Simulation summary

DFT (r2SCAN) predicts that AlGa3Ni4La2 (P-4m2) has a C_abs/V of a small sphere in water (400–700 nm) of 21 μm²/μm³ and a C_abs/V of a small sphere in water (700–1350 nm) of 5.7 μm²/μm³.
DFT (r2SCAN) gives ScYCSe (P-3m1) a C_abs/V of a small sphere in water (400–700 nm) of 12 μm²/μm³ and a C_abs/V of a small sphere in water (700–1350 nm) of 2.4 μm²/μm³.
DFT (r2SCAN) predicts that ThYbGe2O7 (C2) has a C_abs/V of a small sphere in water (400–700 nm) of 3.9 μm²/μm³ and a C_abs/V of a small sphere in water (700–1350 nm) of 4.8 μm²/μm³.
DFT (r2SCAN) gives Zr6Ni2N (C2/m) a C_abs/V of a small sphere in water (400–700 nm) of 16 μm²/μm³ and a C_abs/V of a small sphere in water (700–1350 nm) of 4.6 μm²/μm³.
DFT (r2SCAN) gives PdRhMgY (F-43m) a C_abs/V of a small sphere in water (400–700 nm) of 28 μm²/μm³ and a C_abs/V of a small sphere in water (700–1350 nm) of 5.7 μm²/μm³.
r2SCAN+U gives CoCrO4 (I41md) a C_abs/V of a small sphere in water (400–700 nm) of 10 μm²/μm³ and a C_abs/V of a small sphere in water (700–1350 nm) of 13 μm²/μm³.
r2SCAN+rVV10 gives SrCuBiAs (P4/nmm) a C_abs/V of a small sphere in water (400–700 nm) of 26 μm²/μm³ and a C_abs/V of a small sphere in water (700–1350 nm) of 3.7 μm²/μm³.
DFT (r2SCAN) gives InHfSc6 (P4/mmm) a C_abs/V of a small sphere in water (400–700 nm) of 21 μm²/μm³ and a C_abs/V of a small sphere in water (700–1350 nm) of 5.3 μm²/μm³.
DFT (r2SCAN) gives Y2Rh3Ir2B4 (Fmmm) a C_abs/V of a small sphere in water (400–700 nm) of 15 μm²/μm³ and a C_abs/V of a small sphere in water (700–1350 nm) of 4.1 μm²/μm³.
DFT (r2SCAN) gives Co2LaC2 (I4/mmm) a C_abs/V of a small sphere in water (400–700 nm) of 18 μm²/μm³ and a C_abs/V of a small sphere in water (700–1350 nm) of 6.1 μm²/μm³.
DFT (r2SCAN) gives In2Pd2Ca (P21/m) a C_abs/V of a small sphere in water (400–700 nm) of 24 μm²/μm³ and a C_abs/V of a small sphere in water (700–1350 nm) of 6.1 μm²/μm³.
DFT (r2SCAN) predicts that Au4Pd5Mo (P4/mmm) has a C_abs/V of a small sphere in water (400–700 nm) of 16 μm²/μm³ and a C_abs/V of a small sphere in water (700–1350 nm) of 3.9 μm²/μm³.
DFT (r2SCAN) gives ZrRh3Al2 (P4/mmm) a C_abs/V of a small sphere in water (400–700 nm) of 16 μm²/μm³ and a C_abs/V of a small sphere in water (700–1350 nm) of 5.8 μm²/μm³.
DFT (r2SCAN) predicts that MgPt4In3 (I4/mmm) has a C_abs/V of a small sphere in water (400–700 nm) of 23 μm²/μm³ and a C_abs/V of a small sphere in water (700–1350 nm) of 5.4 μm²/μm³.
DFT (r2SCAN) predicts that ordered LaIn1.5Ga0.5 (Fmmm) has a C_abs/V of a small sphere in water (400–700 nm) of 15 μm²/μm³ and a C_abs/V of a small sphere in water (700–1350 nm) of 4.9 μm²/μm³.
DFT (r2SCAN) gives Al4CoSc2Si2 (I4/mmm) a C_abs/V of a small sphere in water (400–700 nm) of 12 μm²/μm³ and a C_abs/V of a small sphere in water (700–1350 nm) of 5.4 μm²/μm³.
DFT (r2SCAN) gives CoLa3Sr (Cmmm) a C_abs/V of a small sphere in water (400–700 nm) of 20 μm²/μm³ and a C_abs/V of a small sphere in water (700–1350 nm) of 6.4 μm²/μm³.
DFT (r2SCAN) predicts that BaMgAl2Si (Imm2) has a C_abs/V of a small sphere in water (400–700 nm) of 11 μm²/μm³ and a C_abs/V of a small sphere in water (700–1350 nm) of 5.3 μm²/μm³.
DFT (r2SCAN) predicts that RuZrSc (C2/m) has a C_abs/V of a small sphere in water (400–700 nm) of 13 μm²/μm³ and a C_abs/V of a small sphere in water (700–1350 nm) of 4.8 μm²/μm³.
DFT (r2SCAN) predicts that Ga4La3Cl (I4/mcm) has a C_abs/V of a small sphere in water (400–700 nm) of 15 μm²/μm³ and a C_abs/V of a small sphere in water (700–1350 nm) of 4.8 μm²/μm³.
DFT (r2SCAN) gives Ga4AuPd (P4/mmm) a C_abs/V of a small sphere in water (400–700 nm) of 14 μm²/μm³ and a C_abs/V of a small sphere in water (700–1350 nm) of 2.8 μm²/μm³.
DFT (r2SCAN) predicts that In3Ir2Zr2Hf (Amm2) has a C_abs/V of a small sphere in water (400–700 nm) of 13 μm²/μm³ and a C_abs/V of a small sphere in water (700–1350 nm) of 4.1 μm²/μm³.
DFT (r2SCAN) predicts that TiZn16 (Cmcm) has a C_abs/V of a small sphere in water (400–700 nm) of 7.2 μm²/μm³ and a C_abs/V of a small sphere in water (700–1350 nm) of 2.6 μm²/μm³.
DFT (r2SCAN) gives Cu3Sn4 (R-3m) a C_abs/V of a small sphere in water (400–700 nm) of 10 μm²/μm³ and a C_abs/V of a small sphere in water (700–1350 nm) of 2.3 μm²/μm³.
DFT (r2SCAN) gives CuPd2Ca2 (Fdd2) a C_abs/V of a small sphere in water (400–700 nm) of 25 μm²/μm³ and a C_abs/V of a small sphere in water (700–1350 nm) of 7.6 μm²/μm³.
DFT (r2SCAN) gives Co3Mn4Cr (P4/mmm) a C_abs/V of a small sphere in water (400–700 nm) of 10 μm²/μm³ and a C_abs/V of a small sphere in water (700–1350 nm) of 5.1 μm²/μm³.
DFT (r2SCAN) gives Ag4Au3In (C2/m) a C_abs/V of a small sphere in water (400–700 nm) of 27 μm²/μm³ and a C_abs/V of a small sphere in water (700–1350 nm) of 1.7 μm²/μm³.
DFT (r2SCAN) gives CoMgSi2 (Cmcm) a C_abs/V of a small sphere in water (400–700 nm) of 9.9 μm²/μm³ and a C_abs/V of a small sphere in water (700–1350 nm) of 6.1 μm²/μm³.
DFT (r2SCAN) predicts that Zr3Pd4Ga4 (Immm) has a C_abs/V of a small sphere in water (400–700 nm) of 17 μm²/μm³ and a C_abs/V of a small sphere in water (700–1350 nm) of 4.8 μm²/μm³.
DFT (r2SCAN) predicts that CoNdGe3 (I4mm) has a C_abs/V of a small sphere in water (400–700 nm) of 12 μm²/μm³ and a C_abs/V of a small sphere in water (700–1350 nm) of 3.4 μm²/μm³.
DFT (r2SCAN) gives In2Cu9La3 (Immm) a C_abs/V of a small sphere in water (400–700 nm) of 20 μm²/μm³ and a C_abs/V of a small sphere in water (700–1350 nm) of 4.6 μm²/μm³.
DFT (r2SCAN) predicts that AlRh4Mg3 (P4/mmm) has a C_abs/V of a small sphere in water (400–700 nm) of 24 μm²/μm³ and a C_abs/V of a small sphere in water (700–1350 nm) of 6.4 μm²/μm³.